Computed values

When La3Bi2Se (space group Immm) is calculated with r2SCAN+rVV10, the distance to the convex hull is 19 meV atom⁻¹, the atomization energy per atom is 5.02 eV per atom, the density of states at the Fermi level is 0.36 per eV per atom, the bare linear specific-heat coefficient γ$_b$ is 5.10 mJ/(mol K²), the calculated density is 7.52 g cm⁻³ and the formation energy per atom including spin-orbit coupling is -1.600 eV per atom.
We ran PBEsol+DMFT on Hf$_2$CrZn (space group P4/mmm, tetragonal) and found that its Sommerfeld constant is 11.236 mJ/(mol K²).
When a (111)-oriented surface of Mn$_3$Pt (space group Pm-3m, cubic) (4.1 Å film) is calculated with PBEsol+DMFT, the Sommerfeld constant is 28.816 mJ/(mol K²).
We ran r²SCAN on ordered Ta$_{0.5}$Nb$_{0.5}$O$_2$ (space group P2/c, monoclinic) and found that its distance to the convex hull is 71 meV atom⁻¹, its atomization energy per atom is 7.10 eV per atom, its density of states at the Fermi level is 0.12 per eV per atom, its bare linear specific-heat coefficient γ$_b$ is 0.84 mJ/(mol K²), its calculated density is 7.95 g cm⁻³ and its formation energy per atom including spin-orbit coupling is -2.807 eV per atom.
When InGaN2 (space group P-4m2) is calculated with PET-OMAD-S (machine-learned potential), the linear CTE α$_{avg}$ (300 K) is 4.363 ppm/K, the thermodynamic Grüneisen parameter γ$_{th}$ at 300 K is 0.849, the heat capacity at constant pressure (300 K) is 75.76 J/(mol K) and the S(298.15 K) is 80.16 J/(mol K).
We ran r²SCAN on Ir2Al9 (space group P21/c) and found that its distance to the convex hull is 0.0 meV atom⁻¹, its atomization energy per atom is 4.78 eV per atom, its density of states at the Fermi level is 0.20 per eV per atom, its bare linear specific-heat coefficient γ$_b$ is 5.3 mJ/(mol K²), its calculated density is 5.87 g cm⁻³ and its formation energy per atom including spin-orbit coupling is -0.542 eV per atom.
When RuO(SO$_4$) (space group C2/c, monoclinic) is calculated with r²SCAN, the heat capacity at constant volume (50 K) is 15.4 J/(mol K), the heat capacity at constant volume (100 K) is 42.0 J/(mol K), the heat capacity at constant volume (200 K) is 84.7 J/(mol K), the heat capacity at constant volume (298 K) is 112.0 J/(mol K), the heat capacity at constant volume (600 K) is 150.5 J/(mol K) and the heat capacity at constant volume (1000 K) is 164.5 J/(mol K).
When V$_2$NiPd$_8$ (space group C2/m, monoclinic) is calculated with r²SCAN, the distance to the convex hull is 53 meV atom⁻¹, the atomization energy per atom is 4.43 eV per atom, the density of states at the Fermi level is 0.67 per eV per atom, the bare linear specific-heat coefficient γ$_b$ is 17.4 mJ/(mol K²) and the calculated density is 10.63 g cm⁻³.
We ran r²SCAN on Sc$_6$Ni$_2$Ru (space group Immm, orthorhombic) and found that its distance to the convex hull is 20 meV atom⁻¹, its atomization energy per atom is 4.79 eV per atom, its density of states at the Fermi level is 0.78 per eV per atom, its bare linear specific-heat coefficient γ$_b$ is 16.56 mJ/(mol K²) and its calculated density is 4.77 g cm⁻³.
When AgSnTeSe (space group R-3m, rhombohedral) is calculated with r2SCAN+rVV10, the distance to the convex hull is 72 meV atom⁻¹, the atomization energy per atom is 3.17 eV per atom, the density of states at the Fermi level is 0.29 per eV per atom, the bare linear specific-heat coefficient γ$_b$ is 2.72 mJ/(mol K²), the calculated density is 6.72 g cm⁻³ and the formation energy per atom including spin-orbit coupling is -0.206 eV per atom.
We ran PBEsol+DMFT on CrPtS2 (space group R-3m) and found that its Sommerfeld constant is 20.164 mJ/(mol K²).
We ran PBEsol+DMFT at 600 K with a fixed double counting on TiNbVSn (space group Pmmm, orthorhombic) (double counting: fixed, bands: pbesol, kelvin: 600) and found that its spectral weight on magnetic ions normalised to the total at the poorer edge of the DMFT energy gap, assigned 0 if there is no gap or a broad band sets it is 0.00 % and its electronic heat capacity coefficient by DMFT is 30.4 mJ/(mol K²).
When TlPbCu$_2$F$_8$ (space group I-4, tetragonal) is calculated with r²SCAN, the distance to the convex hull is 119 meV atom⁻¹, the atomization energy per atom is 3.60 eV per atom, the density of states at the Fermi level is 0.24 per eV per atom, the bare linear specific-heat coefficient γ$_b$ is 6.7 mJ/(mol K²), the calculated density is 6.82 g cm⁻³ and the formation energy per atom including spin-orbit coupling is -1.911 eV per atom.
When PdZr$_6$Cl$_{15}$ (space group Im-3m, cubic) is calculated with r2SCAN+rVV10, the distance to the convex hull is 47 meV atom⁻¹, the atomization energy per atom is 4.70 eV per atom, the density of states at the Fermi level is 0.46 per eV per atom, the bare linear specific-heat coefficient γ$_b$ is 24.0 mJ/(mol K²) and the calculated density is 3.61 g cm⁻³.
We ran PBEsol+DMFT on the (010) surface of Zr2NiSi2 (space group C2/m) (5.8 Å film) and found that its Sommerfeld constant is 12.860 mJ/(mol K²).
When ZrPd$_4$Pt (space group Cmmm, orthorhombic) is calculated with r²SCAN, the distance to the convex hull is 0.0 meV atom⁻¹, the atomization energy per atom is 5.30 eV per atom, the density of states at the Fermi level is 0.39 per eV per atom, the bare linear specific-heat coefficient γ$_b$ is 5.58 mJ/(mol K²), the calculated density is 12.5 g cm⁻³ and the formation energy per atom including spin-orbit coupling is -0.663 eV per atom.
When Ta$_2$VC (space group P6$_3$/mmc, hexagonal) is calculated with PBEsol+DMFT, the Sommerfeld constant is 15.172 mJ/(mol K²).
We ran r2SCAN+rVV10 on K2S2 (space group P-62m) and found that its heat capacity at constant volume (50 K) is 36.4 J/(mol K), its heat capacity at constant volume (100 K) is 69.2 J/(mol K), its heat capacity at constant volume (200 K) is 88.4 J/(mol K), its heat capacity at constant volume (298 K) is 94.0 J/(mol K), its heat capacity at constant volume (600 K) is 98.0 J/(mol K) and its heat capacity at constant volume (1000 K) is 99.2 J/(mol K).
When TiTaSi$_2$As$_2$ (space group P4mm, tetragonal) is calculated with r²SCAN, the distance to the convex hull is 11 meV atom⁻¹, the atomization energy per atom is 5.24 eV per atom, the density of states at the Fermi level is 0.29 per eV per atom, the bare linear specific-heat coefficient γ$_b$ is 4.08 mJ/(mol K²), the calculated density is 7.59 g cm⁻³ and the formation energy per atom including spin-orbit coupling is -0.614 eV per atom.
We ran r²SCAN on LaMgAg (space group P-62m, hexagonal) and found that its distance to the convex hull is 0.0 meV atom⁻¹, its atomization energy per atom is 3.11 eV per atom, its density of states at the Fermi level is 1.04 per eV per atom, its bare linear specific-heat coefficient γ$_b$ is 7.38 mJ/(mol K²) and its calculated density is 5.70 g cm⁻³.
When BeGeSb2 (space group I-42d) is calculated with r2SCAN+rVV10, the vibrational contribution to the entropy at 50 K is 16.4 J/(mol K), the vibrational contribution to the entropy at 100 K is 45.6 J/(mol K), the vibrational contribution to the entropy at 200 K is 91.6 J/(mol K), the vibrational contribution to the entropy at 298 K is 124.8 J/(mol K), the vibrational contribution to the entropy at 600 K is 189.6 J/(mol K) and the vibrational contribution to the entropy at 1000 K is 239.6 J/(mol K).
When a (001) film of MoCo2 (about 8 Å thick ({0001} on the underlying hexagonal axes), with Al for the outermost Co) is calculated with PBEsol+DMFT, the Sommerfeld constant is 12.048 mJ/(mol K²).
When BaCu$_6$P$_4$ (space group I4/mmm, tetragonal) is calculated with r²SCAN, the distance to the convex hull is 42 meV atom⁻¹, the atomization energy per atom is 3.90 eV per atom, the density of states at the Fermi level is 0.43 per eV per atom, the bare linear specific-heat coefficient γ$_b$ is 11.2 mJ/(mol K²) and the calculated density is 6.00 g cm⁻³.
When Bi$_2$PtO$_6$ (space group P321, trigonal) is calculated with PET-MAD, harmonic, on a structure that the potential relaxed and DFT didn't, the MLIP ratio of the top to the bottom of the first phonon gap (1 if gapless) is 1.3, the ZPE (MLIP) is 57.4 meV atom⁻¹ and the vibrational entropy at 298 K by a learned potential is 216.9 J/(mol K).
We ran PBEsol+DMFT on NbPt3 (space group Pm-3m) (-1.5% uniaxial strain along [001]) and found that its Sommerfeld constant is 17.336 mJ/(mol K²).
We ran r2SCAN+rVV10 on Rb$_2$CaEuSb$_2$ (space group P-4m2, tetragonal) and found that its heat capacity at constant volume (50 K) is 92.4 J/(mol K), its heat capacity at constant volume (100 K) is 128.4 J/(mol K), its heat capacity at constant volume (200 K) is 143.4 J/(mol K), its heat capacity at constant volume (298 K) is 147.0 J/(mol K), its heat capacity at constant volume (600 K) is 148.8 J/(mol K) and its heat capacity at constant volume (1000 K) is 149.4 J/(mol K).
We ran r²SCAN on Ni$_2$AuGe$_4$ (space group R-3m, rhombohedral) and found that its distance to the convex hull is 26 meV atom⁻¹, its atomization energy per atom is 4.16 eV per atom, its density of states at the Fermi level is 0.32 per eV per atom, its bare linear specific-heat coefficient γ$_b$ is 5.32 mJ/(mol K²), its calculated density is 9.06 g cm⁻³ and its formation energy per atom including spin-orbit coupling is -0.129 eV per atom.
When tetragonal samarium nickel germanide (SmNi2Ge2) (space group No. 139) is calculated with r²SCAN, the distance to the convex hull is 0.0 meV atom⁻¹, the density of states at the Fermi level is 0.63 per eV per atom, the bare linear specific-heat coefficient γ$_b$ is 7.50 mJ/(mol K²) and the calculated density is 8.41 g cm⁻³.
We ran r²SCAN on V$_2$Cr$_2$Mn (space group Cmcm, orthorhombic) and found that its distance to the convex hull is 24 meV atom⁻¹, its atomization energy per atom is 3.98 eV per atom, its density of states at the Fermi level is 0.50 per eV per atom, its bare linear specific-heat coefficient γ$_b$ is 5.90 mJ/(mol K²) and its calculated density is 6.70 g cm⁻³.
We ran r²SCAN on Dy$_2$SnS$_5$ (space group Pbam, orthorhombic) and found that its heat capacity at constant volume (50 K) is 48.8 J/(mol K), its heat capacity at constant volume (100 K) is 110.4 J/(mol K), its heat capacity at constant volume (200 K) is 166.4 J/(mol K), its heat capacity at constant volume (298 K) is 183.2 J/(mol K), its heat capacity at constant volume (600 K) is 195.2 J/(mol K) and its heat capacity at constant volume (1000 K) is 197.6 J/(mol K).
When trigonal sodium uranium fluoride (Na2UF6) (space group No. 147) is calculated with r2SCAN+U, the heat capacity at constant volume (50 K) is 41.4 J/(mol K), the heat capacity at constant volume (100 K) is 107.1 J/(mol K), the heat capacity at constant volume (200 K) is 175.5 J/(mol K), the heat capacity at constant volume (298 K) is 198.9 J/(mol K), the heat capacity at constant volume (600 K) is 217.8 J/(mol K) and the heat capacity at constant volume (1000 K) is 222.3 J/(mol K).
We ran r²SCAN on antiperovskite Lu$_3$AlC and found that its distance to the convex hull is 0.0 meV atom⁻¹, its atomization energy per atom is 5.42 eV per atom, its density of states at the Fermi level is 0.09 per eV per atom, its bare linear specific-heat coefficient γ$_b$ is 1.05 mJ/(mol K²) and its calculated density is 8.92 g cm⁻³.